First-principles data

formula	symmetry	theory	result
TiTaGe2	Pmmm	PET-OMAD-S (machine-learned potential)	unit cell volume 63.46 Å³; number of atoms in the cell 4
Ir2Zn2B (iridium zinc boride)	P4/mbm	PBEsol	cell volume V 131.7 Å³; number of formula units Z 2